[DD-RSH-CAM] SrZnO₂ (strontium zincate) (space group Pnma, orthorhombic), Hᵢ: E(+1/-1) - E_VBM = 4.59 eV, E_CBM - E(+1/-1) = 0.73 eV
[hybrid DFT (HSE06)] Mg₂ZnSeS₂ (space group Cmc2₁, orthorhombic), F_S (remark: further charges may be stable): E(+1/-1) - E_VBM = 2.97 eV, E_CBM - E(+1/-1) = 0.84 eV